When a Ge_{Ti} center in cubic dititanium carbide (site fraction 1/32) is calculated with r2SCAN+SOC, the DOS near EF (about ±0.4 eV) is 0.514 states/eV per atom.
We ran r²SCAN on thallium dodecahydro-closo-dodecaborate in Fm-3 and found that its G is 4.7 GPa, its tensile modulus is 12.7 GPa, its Poisson's ratio is 0.36, its density is 2.98 g/cm3, its bulk modulus −V(∂P/∂V) is 15.2 GPa and its universal anisotropy is 0.17.
We ran r²SCAN on BaAu2 in P6/mmm and found that its ΔHf is -0.82 eV per atom.
We ran HSE06 on Rb3ScO3 in C2/m and found that its computed smallest direct gap is 4.02 eV and its computed band gap with SOC is 4.02 eV.
We ran r2SCAN+rVV10 on La2RhSe in Cmcm and found that its real relative permittivity (n² − k²) at 633 nm is 6.4 and its imaginary dielectric function ε2(633 nm) is 13.
We ran HSE06 with spin–orbit coupling on electrons in the conduction band of YMgScS4 in Imma and found that its thermopower at 900 K for a doping level of 1e+18 cm⁻³ is -575 uV/K, its thermopower at 900 K for a doping level of 1e+19 cm⁻³ is -379 uV/K, its thermopower at 900 K for a doping level of 1e+20 cm⁻³ is -204 uV/K and its thermopower at 900 K for a doping level of 1e+21 cm⁻³ is -107 uV/K.
We ran r²SCAN on the (1 0 1) surface of Mg4Ag3 in I4/mmm (top layer Ag, then Mg) and found that its E_vac − EF is 3.67 eV.
We ran PBEsol on FeRu2Al in R-3m and found that its cell volume per atom is 12.8 Å³/atom.